Within r2SCAN, Pb2Fe [I4/mcm, #140] (remark: without LO-TO splitting) is found to have a highest zone-center phonon of 152 cm-1.
Within r2SCAN+U, RuCoSr3O6 [C2/c, #15] (remark: without LO-TO splitting) is found to have a highest zone-center phonon of 657 cm-1.
Within r2SCANh, MoNb2O8 [P1, #1] (remark: without LO-TO splitting) is found to have a highest zone-center phonon of 978 cm-1.
Within r2SCAN, GaAuTe2 [I-42d, #122] (+3.6% uniaxial strain along [110]) (remark: without LO-TO splitting) is found to have a highest zone-center phonon of 195 cm-1.
Li2Au2SnPbO4 [C2] was studied in PBEsol (remark: without LO-TO splitting), where its highest zone-center phonon equals 617 cm-1.
Within PET-OMat-S (machine-learned potential), Al2In2N3As [Pmm2, #25] (remark: without LO-TO splitting) is found to have a highest zone-center phonon of 593 cm-1.
Experimentally, SiC (R3m) has a highest zone-centre phonon of 965 cm⁻¹ (15R, Raman). Within Tersoff (force field), 15R-SiC (remark: without LO-TO splitting) is found to have a highest zone-center phonon of 974 cm-1.
Ca3Ga6BiSb2 [C2/m] was studied in r2SCAN (remark: without LO-TO splitting), where its highest zone-center phonon equals 200 cm-1.
Si5O(PO4)6 [R-3] was studied in r2SCAN (remark: without LO-TO splitting), where its highest zone-center phonon equals 1324 cm-1.
MoCoGaC [P63mc] was studied in PET-OMat-S (machine-learned potential) (remark: without LO-TO splitting), where its highest zone-center phonon equals 593 cm-1.
Within PBEsol, V3TiC2N2 [I4/mmm, #139] (remark: without LO-TO splitting) is found to have a highest zone-center phonon of 662 cm-1.
Within r2SCAN, ScYO2Te [P21/m, #11] (remark: without LO-TO splitting) is found to have a highest zone-center phonon of 546 cm-1.
Na2AlGaS4 [I-4] was studied in LDA (remark: without LO-TO splitting), where its highest zone-center phonon equals 459 cm-1.
SnAu2K2S4 [P-1, #2] was studied in r2SCAN+rVV10 (remark: without LO-TO splitting), where its highest zone-center phonon equals 364 cm-1.
Within PET-OMAD-S+D3(BJ) (machine-learned potential), N3SO2F [Cc, #9] (at 1 GPa) (remark: without LO-TO splitting) is found to have a highest zone-center phonon of 2294 cm-1.
Tl2Mn(SO4)2·6H2O [P21/c, #14] was studied in r2SCAN+U+rVV10 (remark: without LO-TO splitting), where its highest zone-center phonon equals 3483 cm-1.